Computed values

Q: What does r²SCAN give for ZnHg4SSeTe3 in No. 8?
A: The mean bond length between the Zn site and its 4 nearest neighbours is 2.525 angstrom.